First-principles data

## I4/mmm TiH2(101) on I41/amd GdVO4(110)
r2SCAN+rVV10 results
remark: this method failed a lab check: work of separation
work of separation W_sep: 1.11 J m-2